According to r2SCAN meta-GGA, La6RhPd3 in #14 has an average volume per atom of 30.1 Å³/atom.

According to r2SCAN+rVV10, Sr2CuO2I2 in #139 (600 K) has a frequency at which the normalised accumulated lattice thermal conductivity reaches 50% of 46 1/cm and a frequency at which the normalised accumulated lattice thermal conductivity reaches 90% of 198 1/cm.

At the r2SCAN meta-GGA level, gamma-MgH2 in Pbcn shows a single-crystal elastic constant C11 of 85.9 GPa, a single-crystal elastic constant C12 of 33.7 GPa, a single-crystal elastic constant C13 of 34.6 GPa, a single-crystal elastic constant C22 of 92.5 GPa, a single-crystal elastic constant C23 of 18.6 GPa and a single-crystal elastic constant C33 of 107 GPa.

At the r2SCAN+rVV10 level, tetragonal ZnGeP2 (101) on top of tetragonal ZnGeAs2 (101), coincidence cell 2 (remark: not checked against measurements) shows an E_v(film) - E_v(substrate) of -0.45 eV and an E_c(film) - E_c(substrate) of 0.35 eV.

According to r2SCAN+U, KCdUCl6 in #163 has an energy above hull (E_hull) of 42 meV per atom and a D_calc of 3.47 g cm⁻³.

According to r2SCAN+rVV10, ordered Cs0.5Rb1.5O in #224 has an energy above hull (E_hull) of 25 meV per atom, an E_coh of 2.61 eV atom⁻¹ and a D_calc of 4.44 g cm⁻³.

At the DD-PBE0 level, Li3TaSSe3 in #160 shows a computed E_gap of 4.78 eV.

According to r2SCAN meta-GGA, La2Au4Zn5 in #69 has a real permittivity ε′ at 633 nm of -4.3 and an imaginary permittivity ε″ at 633 nm of 18.

At the PET-OMat-S (machine-learned potential) level, Nb2RuN in P-6m2 shows an elastic tensor component C44 of 36.39 GPa, a ν_VRH of 0.382, a polycrystalline longitudinal sound velocity of 6.012 km s⁻¹, a polycrystalline shear wave velocity of 2.631 km s⁻¹ and a θ_D from elastic constants of 368.7 K.

At the DFT (PBEsol) level, Fe5Co2Ni in I4/mmm (+1% biaxial strain in the (001) plane) shows a total magnetic moment per atom of 2.16 μB per atom.

At the r2SCAN meta-GGA level, the (001) surface of LaPdSiN in P4/nmm (ending in N over La) shows a shift of the outer N atoms toward the vacuum, relative to the slab midplane of -0.02 Å.

According to r2SCAN+rVV10, the Hg3ZrS2Cl6 (100) surface in #14 (SCl-terminated, with 3 Hg beneath and, on the other side, Cl-terminated, with Cl and Zr beneath) has an avg. surface energy γ_s of 0.37 J/m², an energy of filled surface states above the top of the valence band of 0.29 eV and a tensile surface stress averaged over both faces and all in-plane directions of 0.1 N/m.

At the r2SCAN+rVV10 level, P43212 SiO2(101) on Cmce BaSiN2(010) shows a smallest cross-interface atomic separation of 1.67 Å.

According to r2SCAN meta-GGA, Ti3Zn2Al2 in #65 has a V_zz(Zn) of 4.46 ×10²¹ V/m², a zinc electric field gradient (EFG) asymmetry parameter of 0.44, a modulus of the zinc nuclear quadrupole coupling e²Qq/h of 13.1 MHz, a highest pure quadrupole resonance frequency of zinc of 3.81 MHz, a V_zz(Al) of -2.19 ×10²¹ V/m² and an aluminum electric field gradient (EFG) asymmetry parameter of 0.25.

At the r2SCAN meta-GGA level, Sc3Ag8 in #12 shows a width of the hyperbolic frequency range of 0.00 eV and an absorptive part ε_2 of the interband dielectric function averaged from 800 to 2500 nm of 35.

According to HSE06 hybrid DFT, AgHg2GaS4 in #121 has a computed E_gap of 1.19 eV.